DFT results

Within Boltzmann equation in r²SCAN+U, with Zn's mass set to 118.7, NiZnMg₃₀O₃₂ [P4/mmm] (temperature: 300, mass of: Zn, mass: 118.7) (remark: without scattering by spins) is found to have a r2SCAN+U Boltzmann-transport lattice thermal conductivity κ_lat at 300 K, averaged over x, y and z, with the mass of one element artificially changed of 26.09 W/(m·K), a lattice thermal conductivity along the most conductive direction at 300 K from the Boltzmann transport equation (r2SCAN+U, atomic mass of one element changed) of 26.14 W/(m·K), a r2SCAN+U BTE phonon thermal conductivity κph in the direction of poorest heat conduction at 300 K, with one element's atomic mass changed of 25.99 W/(m·K), a κL,max/κL,min at 300 K with the mass of one element modified (r²SCAN+U, BTE) of 1.01, an average isotopically pure lattice thermal conductivity at 300 K (BTE, r2SCAN+U, atomic mass of one element modified) of 27.44 W/(m·K) and an a-axis phonon thermal conductivity κph at T = 300 K (Boltzmann transport, r2SCAN with Hubbard U, one element's mass artificially changed) of 26.14 W/(m·K).